DFT results

| crystal | space group | functional | conventional cell volume (14 atoms) [Å³] |
|---|---|---|---|
| MgNb2O4 | Pnnm | DFT (PBEsol) | 154.7 |